First-principles data

ZrCr2 [I41/amd] by DFT-r2SCAN => density 6.47 g/cm³, cohesive energy 4.10 eV/atom, states at Fermi level 0.758 per eV per atom [expt.: ZrCr2 (phase not stated): density = 6.8 g/cm³]
HfZrTaSe6 [R3], 2D slab, 1 monolayer by r²SCAN+D3(BJ) => work function 5.02 eV
Ta2Al3 [Cmcm] by PET-OMat-S (machine-learned potential) => volume 16.5 Å³ per atom
Sr2PtAu [Amm2] by DFT-r2SCAN (remark: metallic, and in good metals electrons carry most of the heat) => bulk over shear modulus 2.11, longitudinal sound speed 3.11 km/s, transverse sound speed 1.68 km/s, mean sound speed 1.87 km/s, Debye temperature 184 K, minimum lattice thermal conductivity 0.39 W/(m K)
HgMn(SCN)4 [I-4] by DFT-r2SCAN => field gradient Vzz (Mn) 1.96 ×10²¹ V/m², field gradient's asymmetry (Mn) 0.00, quadrupole coupling size (Mn) 15.6 MHz, highest NQR line (Mn) 4.68 MHz, field gradient's asymmetry (C) 0.01
CuB0.25In0.75Se2 [I-42d], random mixed crystal by DFT-r2SCAN => formation energy -0.43 eV per atom
AuAlSn [P42/mmc], 1 + 1 superlattice by DFT-PBEsol => formation energy -0.21 eV per atom
Ge4AsTe5 [Immm] by r²SCAN+rVV10 => net magnetic moment 0.00 μB per atom
Mo2CoPt [Pmmm] by DFT-r2SCAN => net magnetic moment 0.00 μB per atom
C13H11CdCl2NO5 [P2_1] by r²SCAN+rVV10 => electron mass (along a) 6.0 m_e, electron mass (along b) 16 m_e
marcasite-type OsSb2, temp. 300 K by DFT-r2SCAN => frequency below which heat is carried in 100 nm grains (50%) 104 cm-1, frequency below which heat is carried in 100 nm grains (90%) 170 cm-1
SiO2 [Fd-3m] by DFT-r2SCAN => bulk modulus 158 GPa [expt.: SiO2 (amorphous, vitreous silica): bulk modulus = 37.4 GPa (298 K)]
Sc2(SeO3)3 [R3m] by r²SCAN+rVV10 => bulk modulus 45 GPa
BaSr2GaO [P4/mmm] by DFT-HSE06 => density of states within about 0.2 eV of the Fermi level 0.708 states/eV per atom
Sc4RhCu2Ag [R-3m] by DFT-r2SCAN => states at the Fermi level 0.71 per eV per atom
ReP2O7 [P2_1] by DFT-r2SCAN => sizes of spin moments (with spin-orbit coupling, Re) 1.44 μB